Computed values

We ran r²SCAN with the coupling to phonons on In4 Pd3 Pt1 [Im-3m, #229] and found that its r2SCAN Sommerfeld coefficient is 9.81 mJ/(mol K²).
We ran r2SCAN on Ca2 Ir1 N2 Pt1 [Pmmm, #47] and found that its calculated E_gap is 0.00 eV.
When K2ZnSi [Cmcm] is calculated with HSE06, the calculated E_gap is 0.77 eV.
When Na4DyPu3S8 [R-3m] is calculated with HSE06 (remark: 4f levels left out), the calculated E_gap is 2.32 eV.
We ran r²SCAN+rVV10 on In1 La1 Se5 Sr2 [Cmc2_1, #36] and found that its electric field gradient Vzz at La is -1.96 ×10²¹ V/m², its ηQ(La) is 0.62, its La quadrupolar coupling constant CQ (absolute value) is 9.77 MHz, its highest-frequency La NQR line is 2.01 MHz, its electric field gradient Vzz at In is 11.2 ×10²¹ V/m² and its ηQ(In) is 0.80.
When CsUO3Cl [P21/m] is calculated with r2SCAN, the vibrational free energy at 50 K is 46 meV per atom, the vibrational free energy at 100 K is 41 meV per atom, the vibrational free energy at 200 K is 21 meV per atom, the vibrational free energy at 298 K is -9 meV per atom, the vibrational free energy at 600 K is -138 meV per atom and the vibrational free energy at 1000 K is -367 meV per atom.
When Cu2 Sn2 Sr1 [C2/m, #12] is calculated with PBEsol + SOC, the phonon energy ħω below which 50% of the resistivity ρ(77 K) arises is 10 meV.
We ran r2SCAN on Fe1 Mg6 Mn1 O8 [P4/mmm, #123] and found that its Néel point is 325 K, its T_ord (mean field) is 458 K, its TCW is -462 K, its magnon energy bandwidth is 65 meV and its maximum magnon velocity is 22 km s⁻¹.
We ran r2SCAN on H5 Ni1 Rb3 [P4/mbm, #127] and found that its splitting of the top two valence bands is 0.00 eV.
When Ag5 Bi1 S6 [C2/m, #12] is calculated with r2SCAN, the interband ε2 at 0.5 eV is 53, the interband ε2 at 0.75 eV is 35, the interband ε2 at 1 eV is 21, the interband ε2 at 1.25 eV is 12, the interband ε2 at 1.5 eV is 11 and the interband ε2 at 2 eV is 6.5.
We ran HSE06 on Ag1 Ga1 Mg2 Te4 [I-42m, #121] and found that its calculated minimum direct energy gap is 2.18 eV, its calculated Eg^SOC is 1.94 eV and its calculated spin-orbit-corrected direct band-gap energy is 1.94 eV.
When Al1 F6 Fr1 Mn1 [Imma, #74] is calculated with r²SCAN+U, the electron occupation of the 3d subshell per manganese atom is 5.1, the DOS-weighted average of E − E_VBM over occupied Mn 3d states is -1.66 eV, the electron occupation of the 3p subshell per aluminum atom is 0.5, the DOS-weighted average of E − E_VBM over occupied Al 3p states is -6.27 eV, the electron occupation of the 2p subshell per fluorine atom is 5.7 and the DOS-weighted average of E − E_VBM over occupied F 2p states is -4.61 eV.